Simulation summary

Within DFT (r2SCAN), B2 RuGa (Pm-3m) is found to have a Re εr at 633 nm wavelength of 0.16 and an imaginary permittivity ε″ at 633 nm of 4.1. BiRhTe (P213) (start: r²SCAN) was studied in G0W0 from r²SCAN, where its min. Eg^dir (G0W0, r2SCAN start) equals 0.87 eV and its minimum direct gap minus fundamental gap from G0W0 on top of r2SCAN equals 0.25 eV. Within BEEF-vdW, a neutral C vacancy (site 3 of 7) in Hf4Zr4C7N (Cm) (48-atom cell, from the pure elements) (remark: doubtful: it includes the strain energy of another functional's geometry) is found to have a formation energy of 1.81 eV. Cs3CoN6O12 (100) (Fm-3) (half a plane of Cs termination above 2 O) was studied in r²SCAN+U, where its specific surface energy equals 0.22 J/m^2. VBr2I (Ama2) (spin-parallel state) was studied in DFT-LDA, where its V/N equals 27.1 Å^3/atom. SrNi3Ti4O12 (Im-3) was studied in r²SCAN+U shifted to the HSE06 gap, where its energy at which direct absorption first reaches 10 per micrometre equals 3.84 eV, its 589 nm absorption coefficient due to k-conserving transitions equals 0.00 per μm and its ideal solar cell efficiency for a 0.5 μm thick absorber with direct absorption only equals 2.4 %. In2Zn2Sc2YLa (P-4m2) was studied in DFT (r2SCAN), where its electronic DOS in a window of about ±0.4 eV centered on the Fermi energy equals 0.721 states/eV per atom, its isotropic shear modulus μ (Hill approximation) equals 29.84 GPa, its modulus of elasticity (Hill average) equals 77.34 GPa, its Poisson's ratio νH in the Hill approximation equals 0.296, its longitudinal sound speed in the polycrystalline material equals 4.188 km s⁻¹ and its polycrystalline shear wave velocity equals 2.255 km s⁻¹. PdK2Cl2F4 (I4/mmm) was studied in DFT (r2SCAN), where its V/N equals 18.8 Å^3/atom. Within DD-RSH-CAM with spin-orbit coupling, KSbO3 (R-3) is found to have a computed difference between the lowest direct and fundamental band gaps (E_dir − Eg) in DD-RSH-CAM of 0.13 eV. Within DFT (r2SCAN), Sc2AuGe (P21/m) is found to have a Ge quadrupolar coupling magnitude of 2.37 MHz and a highest NQR transition frequency for Ge of 0.363 MHz. Within DFT (r2SCAN), Ca8P5Cl (I-4) (600 K) is found to have a frequency below which phonons contribute 50% of κL of 58 cm-1 and a frequency below which phonons contribute 90% of κL of 226 cm-1. Within DFT (r2SCAN), ordered Zn0.5Cd0.5P2 (Pc) is found to have an εs of 10.4. Within r²SCAN+rVV10, 70SiO2·30GeO2 glass (remark: a learned potential made the glass) is found to have a mass per unit volume of 2.725 g/cc, a tensile modulus of 62.548 GPa, a mean cationic coordination number ⟨CN⟩ of 4.010, an average bond length of 1.659 Å and a ΔEf of -2.581 eV atom⁻¹. Within hybrid DFT (HSE06), SnCSi (Imm2) (under biaxial strain of +2.4% in the (001) plane) is found to have a V/N of 17.4 Å^3/atom. Holes in ZnGeAsP (R3m) was studied in r²SCAN + spin-orbit coupling (remark: The undoped crystal's own electrons and holes change the coefficient by 10 μV/K or more up to 10²⁰ per cm³ at 300 K, up to 10²⁰ at 600 K and up to 10²⁰ at 900 K, and the second set's often at heavier doping and lower temperature too. Those values, of which some even have their sign reversed, hang on the overlap, and on giving electrons and holes the same relaxation time. r2SCAN can close a real gap. HSE06 gives these bands a gap of 0.04 eV), where its thermoelectric power (TEP) at 600 K with doping of 1e+18 per cubic centimetre equals -72 μV/K, its thermoelectric power (TEP) at 600 K with doping of 1e+19 per cubic centimetre equals -61 μV/K, its thermoelectric power (TEP) at 600 K with doping of 1e+20 per cubic centimetre equals 45 μV/K and its thermoelectric power (TEP) at 600 K with doping of 1e+21 per cubic centimetre equals 61 μV/K. A chemically disordered alloy of CuxAg1−xAlTe2 (x = 0.625) (I-42d) was studied in r²SCAN+rVV10, where its mixing energy equals 5.6 meV/atom, its regular solution parameter Ω equals 0.096 eV per shared site, its crystal density equals 5.34 g/cc and its deviation from Vegard's law, (V − V_Vegard)/V_Vegard equals -0.1 %. Within DFT (r2SCAN), a dilute Au solute in ThSi2-type YSi2 (I41/amd) (remark: it replaces Si) is found to have a solution energy at the solubility limit of -0.64 eV, a solute misfit volume of 2.2 Å³ per solute atom and a maximum binding energy between the solute and a neighbouring vacancy of -0.59 eV. La6P2Te3Se (C2/m) was studied in r²SCAN+rVV10, where its principal component of the electric field gradient at the phosphorus site equals 0.34 ×10²¹ V/m², its P quadrupolar asymmetry parameter ηQ equals 0.22, its principal component of the electric field gradient at the selenium site equals 0.32 ×10²¹ V/m² and its Se quadrupolar asymmetry parameter ηQ equals 0.69. The (010) surface of Sn6SSe5 (C2/m) (18.9 Å film) was studied in DFT (r2SCAN), where its specific surface energy equals 0.27 J/m^2. PbCa4Po5 (I4/mmm) was studied in hybrid DFT (HSE06), where its computed min. direct gap equals 1.30 eV, its computed E_gap with SO coupling equals 0.25 eV and its computed direct gap Eg,dir with spin-orbit coupling included equals 0.38 eV. Within r²SCAN+rVV10, CdSb2F12 (P-1) is found to have a hole mass 11° off [101] of 12 m₀, a mh* (17° from a*) of 14 m₀ and a hole mass 30° off [1−1−1] of 26 m₀. Within hybrid DFT (HSE06), As2TeS2 (C2/m) is found to have a computed min. direct gap of 1.55 eV. ScAuCaSe3 (P21/m) was studied in DFT (r2SCAN), where its bulk modulus equals 56 GPa. An atomically thin sheet of SnTiTeS3 (using the ZrSnTeS3 cell parameters) was studied in HISS, where its computed VBM–CBM gap equals 0.00 eV.